DFT results

Formula & Space group & Theory & Birefringence at 589 nm & Refractive index at 589 nm & Calculated height of the onset of absorption above the band gap [eV] \\
\hline
orthorhombic MgTa$_2$O$_3$N$_2$ & Cmcm & an independent-particle absorption spectrum (r2SCAN, shifted to HSE06's gap) & 0.536 & 2.45 & 0.19 \\
orthorhombic ScInOCl$_2$ & Cmcm & an independent-particle absorption spectrum (r2SCAN+rVV10, shifted to HSE06's gap) & 0.112 & 2.20 & 0.01 \\